Crystal	Symmetry	Case	Theory	Remark	Result
trigonal C2 K2 Pt1	P$\bar{3}$m1, no. 164	n-type carriers	HSE06+SOC	-	absolute Seebeck coefficient S(T = 300 K) at doping level N = 1e+18 cm⁻³ -471 μV K⁻¹; absolute Seebeck coefficient S(T = 300 K) at doping level N = 1e+19 cm⁻³ -276 μV K⁻¹; absolute Seebeck coefficient S(T = 300 K) at doping level N = 1e+20 cm⁻³ -109 μV K⁻¹; absolute Seebeck coefficient S(T = 300 K) at doping level N = 1e+21 cm⁻³ -30 μV K⁻¹
HfRh/N-terminated diamond(110) interface	-	-	r2SCAN with HSE06 band edges	this method failed its lab check	n-type Schottky barrier 2.46 eV; p-type Schottky barrier 2.84 eV
monoclinic Ag1 Cl2 F4 Ir1	C2/m, no. 12	-	r2SCAN meta-GGA	-	silver site moment 0.15 Bohr magnetons; iridium site moment 0.75 Bohr magnetons; chlorine site moment 0.11 Bohr magnetons; fluorine site moment 0.10 Bohr magnetons
monoclinic Ag1 Hg1 Sb1 Se2	P2$_{1}$/m, no. 11	n-type carriers	HSE06+SOC	-	peak thermoelectric power factor per relaxation time at room temperature 56 ×10¹⁰ W/(m K² s); peak thermoelectric power factor per relaxation time at 600 K 94 ×10¹⁰ W/(m K² s); peak thermoelectric power factor per relaxation time at 900 K 120 ×10¹⁰ W/(m K² s)
CoAs2Te2O10	P-1	-	r2SCAN+U	-	formation energy relative to the convex hull 62 meV atom⁻¹; D$_{calc}$ 6.15 g/cm^3; formation energy E$_{f}$ calculated with spin–orbit coupling (SOC) -1.255 eV per atom
triclinic H1 In1 O4 Se1	P$\bar{1}$, no. 2	point defect Zr$_{\mathrm{In}}$, 2i position, fractional coordinates 0.31, 0.69, 0.49	HSE06 hybrid DFT	-	(+/-) transition level above the valence band 4.09 eV; (+/-) transition level below the conduction band 1.07 eV
trigonal Ge2 N5 Ti1 Zr1	P3m1, no. 156	-	r2SCAN meta-GGA	-	E$_{form}$ -0.89 eV per atom
tetragonal Ca3 In5 Ni2	P4/mbm, no. 127	-	r2SCAN meta-GGA	-	zz component of the Ni electric-field-gradient tensor in its principal axis system 2.87 ×10²¹ V/m²; (V$_{xx}$ − V$_{yy}$)/V$_{zz}$ at the Ni site 0.10; magnitude of the Ni quadrupole coupling constant 11.3 MHz; Ni NQR frequency ν$_{NQR}$ (highest line) 5.64 MHz
tetragonal Mo1 Pd7	I4/mmm, no. 139	-	r2SCAN meta-GGA	-	4d orbital population per Mo atom (occupied states) 4.9; centre of gravity of the occupied Mo 4d states with respect to the Fermi energy -3.22 eV; 4d orbital population per Pd atom (occupied states) 9.2; centre of gravity of the occupied Pd 4d states with respect to the Fermi energy -2.96 eV
HoAl3C3	P63/mmc	-	r2SCAN meta-GGA	-	elastic shear modulus 149 GPa; Young's modulus 347 GPa; ν 0.16; D$_{calc}$ 5.39 g/cm^3; B 170 GPa; universal anisotropy index (5G_V/G$_{R}$ + K$_{V}$/K$_{R}$ − 6) 0.02
monoclinic C$_{4}$H$_{6}$O$_{4}$	P2$_{1}$/c, no. 14	-	r2SCAN+rVV10	-	elastic stiffness constant C$_{46}$ -1.2 GPa
monoclinic Ir1 Si1 Te1	P2$_{1}$/c, no. 14	n-type carriers	HSE06+SOC	-	peak thermoelectric power factor per relaxation time at room temperature 28 ×10¹⁰ W/(m K² s); peak thermoelectric power factor per relaxation time at 600 K 58 ×10¹⁰ W/(m K² s); peak thermoelectric power factor per relaxation time at 900 K 73 ×10¹⁰ W/(m K² s)
triclinic C$_{10}$H$_{12}$N$_{2}$O$_{7}$	P1, no. 1	-	HSE06 hybrid DFT	-	calculated E$_{gap}$ 4.33 eV
orthorhombic C2 N1 V3	Immm, no. 71	+1.5% biaxial strain parallel to (001)	MACE-MPA-0 (machine-learned potential)	-	min. optical phonon freq. at Γ (imag. as negative) 75.13 1/cm
orthorhombic B10 Ce2 Ni1	Pbam, no. 55	-	r2SCAN meta-GGA	-	resistivity–mean free path product along the worst axis 27.9 ×10⁻¹⁶ Ω m²; current spin polarisation P -39 %
tetragonal C1 Hf2 In1 Ti1	P4/mmm, no. 123	-	r2SCAN meta-GGA	-	atomic volume 17.3 A^3/atom
trigonal Al9 N2 Tl3	P$\bar{3}$m1, no. 164	-	HSE06 hybrid DFT	-	calculated E$_{gap}$ 0.00 eV
orthorhombic Al1 C2 V5	Immm, no. 71	-	HSE06 hybrid DFT	-	atomic volume 11.2 A^3/atom
chalcopyrite NaPN$_{2}$	I$\bar{4}$2d, no. 122	-	HSE06 hybrid DFT	-	high-frequency dielectric constant 3.69; index of refraction (n) 1.92; linear birefringence 0.017; reflectivity below the band gap 0.100; electronic polarizability α$_{e}$ 4.85 Å³ per formula unit
monoclinic Cu2 Pd2 Pt5	C2/m, no. 12	-	r2SCAN meta-GGA	-	average Bader volume of Pd 14.2 Å³; average Bader volume of Pt 16.1 Å³; average Bader volume of Cu 10.4 Å³
trigonal Ca3 Cu2 P4 Zn2	P$\bar{3}$m1, no. 164	(01$\bar{1}$3) face, Zn termination above P, from the bulk band edges	r2SCAN meta-GGA	-	E$_{vac}$ − E$_{CBM}$ 3.01 eV
triclinic C$_{10}$H$_{13}$ClN$_{4}$O$_{5}$S$_{2}$	P$\bar{1}$, no. 2	-	r2SCAN+rVV10	-	valence-band separation E$_{v1}$ − E$_{v2}$ 0.00 eV
La2Au5Al8Si2	Cmmm	-	r2SCAN meta-GGA	-	reflectivity (450 nm) 42 %; reflectivity (550 nm) 41 %; reflectivity (633 nm) 49 %; reflectivity (650 nm) 52 %
wurtzite ZnSe	P6$_{3}$mc, no. 186	n-type carriers	PBEsol on HSE06 bands	-	a-axis conductivity mass at room temperature 0.15 m0; c-axis conductivity mass at room temperature 0.13 m0